First-principles data

AlCu (P21/m) / PET-OMAD-S (machine-learned potential) / volume of the unit cell (Z = 2): 53.26 Å³
Cr6Cu2CN (Fm-3m) / r²SCAN / conventional cell volume (40 atoms): 430.3 Å³
strontium dihydride (Fm-3m) / PBE+D3(BJ) / volume of the unit cell: 196.0 Å³ / number of atoms in the cell: 12
MgPdAuZn (F-43m) / r²SCAN / unit cell volume: 248.1 Å³ / number of atoms in the cell: 16
zinc aluminum selenide (I-42m) / PBEsol / conventional cell volume: 327.4 Å³ / number of atoms in the cell: 14
NiAl2B6 (R-3m) / PBEsol / volume of the unit cell (hexagonal axes): 221.4 Å³ / number of formula units Z: 3
YRh4B4 (P42/nmc) / r²SCAN / volume of the unit cell (Z = 2): 209.0 Å³
KAgO (P63/mmc) / r²SCAN / cell volume V (6 atoms): 111.7 Å³
Sr4AgSn (C2/c) / r²SCAN / cell volume: 972.7 Å³ / number of formula units Z: 4 / volume per atom: 40.53 Å³
Na4Mn3CrSe8 (R-3m) / r²SCAN / unit cell volume (hexagonal axes): 1020 Å³ / number of atoms in the cell: 48
CsMgIrCl6 (P312) / SevenNet-l3i5+D3(BJ) (machine-learned potential) / unit cell volume (9 atoms): 261.9 Å³ / volume per atom: 29.10 Å³
HfTi3N4 (Cmmm) / PBEsol / cell volume: 157.9 Å³ / number of formula units Z: 2
In4Si3GeO14 (R-3m) / r²SCAN / unit-cell volume (hexagonal axes): 645.6 Å³ / number of formula units Z: 3
α-dibismuth trimolybdenum dodecaoxide / PBE+D3 (remark: D3 may have made this false; it relaxed far from the starting structure) / unit-cell volume: 988.0 Å³ / number of formula units Z: 4
Ti2TcO6 (P21/c) / r²SCAN / unit-cell volume (Z = 2): 189.2 Å³
Hg5SeTe4 (Imm2) / Stillinger-Weber (force field) / cell volume (20 atoms): 650.4 Å³